- Cs2Pt (P63/mmc): r2SCAN distance to the convex hull 66 meV per atom, cohesive energy E_c 2.43 eV atom⁻¹, D_calc 6.71 g cm⁻³, formation energy with SOC -0.016 eV atom⁻¹
- C13H11NO3S (P-1): r2SCAN+rVV10 distance to the convex hull 337 meV per atom, cohesive energy E_c 4.99 eV atom⁻¹, D_calc 1.53 g cm⁻³
- Rb3ZrS3 (C2/m): r2SCAN+rVV10 distance to the convex hull 45 meV per atom, cohesive energy E_c 4.05 eV atom⁻¹, D_calc 3.17 g cm⁻³
- Lu15ScO24 (C2): r2SCAN distance to the convex hull 4 meV per atom, cohesive energy E_c 7.28 eV atom⁻¹, D_calc 9.21 g cm⁻³
- C12H18N8O6 (P-1): r2SCAN+rVV10 distance to the convex hull 352 meV per atom, cohesive energy E_c 4.52 eV atom⁻¹, D_calc 1.62 g cm⁻³
- InSnBr3 (R-3): r2SCAN+rVV10 distance to the convex hull 48 meV per atom, cohesive energy E_c 2.87 eV atom⁻¹, D_calc 4.58 g cm⁻³, formation energy with SOC -0.747 eV atom⁻¹
- C26H34Cl2N6O4 (P-1): r2SCAN+rVV10 distance to the convex hull 140 meV per atom, cohesive energy E_c 4.75 eV atom⁻¹, D_calc 1.43 g cm⁻³
- SrNi2Te3O8Cl2 (P21/c): r2SCAN+U+rVV10 distance to the convex hull 0.0 meV per atom, D_calc 4.88 g cm⁻³, formation energy with SOC -1.513 eV atom⁻¹
- Ac2PH2Br (P-3m1): r2SCAN distance to the convex hull 0.0 meV per atom, cohesive energy E_c 4.19 eV atom⁻¹, D_calc 6.96 g cm⁻³, formation energy with SOC -1.446 eV atom⁻¹
- RbNa2MnS4 (I-42m): r2SCAN+rVV10 distance to the convex hull 122 meV per atom, cohesive energy E_c 3.36 eV atom⁻¹, D_calc 2.55 g cm⁻³
- Sr6RhGa (Amm2): r2SCAN distance to the convex hull 74 meV per atom, cohesive energy E_c 2.57 eV atom⁻¹, D_calc 3.38 g cm⁻³
- PbFePuO6 (P-31c): r2SCAN+U distance to the convex hull 86 meV per atom, D_calc 7.57 g cm⁻³, formation energy with SOC -2.000 eV atom⁻¹